Calculated properties

With r2SCAN meta-GGA, we obtain for the (100) surface of Y3Ni6Ga2 (Im-3m) (terminated by Y4Ni4 over 4 Ni) a work function of 3.11 eV.
Calculations on the (11-20) surface of HfRh4Al3 (R-3m) (ending in HfRh4Al3 over HfRh4Al3) with r2SCAN meta-GGA yield a work function of 4.71 eV.
With r2SCAN meta-GGA, we obtain for the (131) surface of monoclinic Nb6C5 (C2/m) (ending in Nb6C5 over Nb6C5) a work function of 3.66 eV.
With r2SCAN meta-GGA, we obtain for the (10-10) surface of NbMnSi (P-62m) (ending in Nb over Si) a work function of 3.77 eV.
With PBEsol+D3(BJ), we obtain for a (001) film of SrCuSn2 (about 9 Å thick) a work function of 3.96 eV.
Calculations on the (111) surface of TaMn (Pm-3m) (no spin) with r2SCAN meta-GGA yield a work function of 3.78 eV.
Calculations on the (111) surface of CaNiGe2 (Cmcm) (no spin) with r2SCAN meta-GGA yield a work function of 4.08 eV.
With HSE06 hybrid DFT, we obtain for the (110) surface of MnPd2In (Fm-3m) (4.5 Å film) a work function of 4.32 eV.